InB₂N₃ (#12) / PET-OMat-S (machine-learned potential) (remark: doubtful: it relaxed to a cell whose proportions differ from the given one's by over 8%) / cell volume (Z = 4): 323.2 Å³
RbKPb₂S₃ (#8) / WC / unit-cell volume: 457.4 Å³ / number of formula units Z: 2 / volume per atom: 32.67 Å³
TiPdGe (#189) / DFT (r2SCAN) / conventional cell volume (Z = 3): 139.9 Å³ / volume per atom: 15.54 Å³
Ni₇Ru (#187) / MACE-MPA-0 (machine-learned potential) / unit cell volume (8 atoms): 90.85 Å³
Ru₂IrNi (#10) / DFT-LDA / unit cell volume: 50.77 Å³ / number of atoms in the cell: 4
SbAsTe₃ (#1) / HSE06+D3 / cell volume (5 atoms): 149.4 Å³
LiCoSi2O6 (C2/c) / DFT (r2SCAN) / cell volume: 386.8 Å³ / number of atoms in the cell: 40
Ba₂Pt₃O₈ (#166) / SevenNet-0 (machine-learned potential) / unit-cell volume (hexagonal axes): 625.4 Å³ / number of atoms in the cell: 39 / volume per atom: 16.04 Å³
TiMoS₂Se₂ (#156) / PBE+D3(BJ) / volume of the conventional unit cell: 113.9 Å³ / number of formula units Z: 1 / volume per atom: 18.98 Å³
TiRuCN (#156) / WC / cell volume V: 44.90 Å³ / number of formula units Z: 1
RhAuCd4 (I422) / DFT (PBEsol) / unit cell volume (12 atoms): 234.4 Å³
SrLa (#164) / r2SCAN-L / cell volume (4 atoms): 182.0 Å³
ScCo2Ga3 (Cmcm) / hybrid DFT (HSE06) / volume of the unit cell (24 atoms): 348.2 Å³
magnesium tungstate (#12) / DFT (r2SCAN) / cell volume V: 643.7 Å³ / number of atoms in the cell: 48 / volume per atom: 13.41 Å³
Ca₂PtInN (#123) / DFT (PBEsol) / cell volume V: 98.20 Å³ / number of formula units Z: 1
V2MoRu (P4/mmm) / vdW-DF2 / unit cell volume (4 atoms): 59.26 Å³
face-centered cubic actinium / DFT (PBEsol) / volume of the unit cell (4 atoms): 169.0 Å³ / volume per atom: 42.26 Å³
Ca₃MgF₈ (#221) / DFT (PBE) / cell volume V: 156.8 Å³ / number of atoms in the cell: 12
NiAuSn₂ (#164) / BLYP / cell volume V (Z = 1): 87.30 Å³
Ta (Fm-3m) / PW91 / unit cell volume: 75.41 Å³ / number of atoms in the cell: 4 / volume per atom: 18.85 Å³
Zn₄SSeTe₂ (#121) / DFT (r2SCAN) / volume of the unit cell: 395.1 Å³ / number of formula units Z: 2
Na₃Li₂PuO₆ (#12) / r2SCAN+U / volume of the conventional unit cell (24 atoms): 270.0 Å³
AlGeBi (#25) / r2SCAN+rVV10 / conventional cell volume: 1821 Å³ / number of formula units Z: 26
Nb₂Cr₃Ru (#166) / MACE-MPA-0 (machine-learned potential) / volume of the conventional unit cell (hexagonal axes): 258.8 Å³ / number of formula units Z: 3